Computed values

When CuLiK$_2$F$_6$ in Fm-3m is calculated with DFT-r2SCAN, the net magnetic moment is 0.00 μB/formula unit.
We ran DFT-r2SCAN on antifluorite ReK$_2$Cl$_6$ in Fm-3m and found that its net magnetic moment is 0.00 μB/formula unit.
We ran DFT-PBEsol on Tl$_3$Ba$_5$ in P6$_3$/mcm and found that its net magnetic moment is 0.00 μB/formula unit.
We ran r²SCAN+rVV10 on Pd$_2$LuNaF$_8$ in I422 and found that its net magnetic moment is 0.00 μB/formula unit.
We ran DFT-PBE on Cr$_2$CO in R-3m (remark: not the ground state) and found that its net magnetic moment is 2.78 μB/formula unit.
When SrNi$_2$P$_2$O$_8$ in P-1 is calculated with r²SCAN+U, the net magnetic moment is 0.00 μB/formula unit.
When OsScHo$_2$B$_8$ in Pmc2$_1$ is calculated with DFT-r2SCAN (remark: 4f moments left out), the net magnetic moment is 0.00 μB/formula unit.
When purple gold (Al$_2$Au) is calculated with DFT-PBEsol, the net magnetic moment is 0.00 μB/formula unit.